formula  symmetry  system  functional  result
ZrV2B6  P6/mmm  -  WC  density of states within about 0.2 eV of the Fermi energy 0.392 states/eV per atom
YNiO2  P4/mmm  same cell size and shape as LaNiO2  r2SCAN+SOC  density of states within about 0.2 eV of the Fermi energy 0.137 states/eV per atom; maximum magnitude of the site-projected orbital moment 0.065 μB
KCu4S3  P4/mmm  biaxially strained by +2% in the (001) plane, cell otherwise fixed  LDA  density of states within about 0.2 eV of the Fermi energy 0.521 states/eV per atom
WVN  C2/m  -  r2SCAN  density of states within about 0.2 eV of the Fermi energy 0.551 states/eV per atom; orientationally averaged unscreened plasma frequency 3.359 eV; ρ × λ (directional average) 14.33 10⁻¹⁶ Ω m²
Rh2CoRuAl4  R-3m  -  HSE06  density of states within about 0.2 eV of the Fermi energy 0.139 states/eV per atom
Ti2C  -  (100) slab, thickness ≈ 10 Å, Cr substituted for the outermost Ti  PBEsol  density of states within about 0.2 eV of the Fermi energy 0.863 states/eV per atom; spin polarisation of the electronic states near the Fermi level 15.64 %
HfTaAg  P4/nmm  -  LDA  density of states within about 0.2 eV of the Fermi energy 0.850 states/eV per atom
ZrIr2SSe5  Cm  under an applied pressure of 4.5 GPa  optPBE-vdW  density of states within about 0.2 eV of the Fermi energy 0.486 states/eV per atom